When CPrRh₃ (space group Pm3̄m) is calculated with r²SCAN, the per-atom electron population of the occupied Pr(5d) states is 2.1, the EF-referenced center of mass of the occupied Pr 5d partial DOS is -3.32 eV, the per-atom electron population of the occupied Rh(4d) states is 8.1, the EF-referenced center of mass of the occupied Rh 4d partial DOS is -2.85 eV, the per-atom electron population of the occupied C(2p) states is 3.1 and the EF-referenced center of mass of the occupied C 2p partial DOS is -5.71 eV.

When TlLaSeS (space group R3m) is calculated with r2SCAN+rVV10, the mh* (ab plane) is 0.55 m_e and the hole effective mass along the c axis is 0.28 m_e.

We ran HSE on Pb₄Se₂SnTe₃ (space group R3m) (at p = 4 GPa) and found that its relative volume variation is -7.219 %.

We ran HSE on La on Hf's site next to Si on Hf's site in HfSiO4 (space group I41/amd) and found that its M_tot (q = +2) is 3 μ_B, its M_tot (q = 0) is 1 μ_B, its M_tot (q = -1) is 0 μ_B, its M_tot (q = -2) is 1 μ_B and its M_tot (q = -3) is 0 μ_B.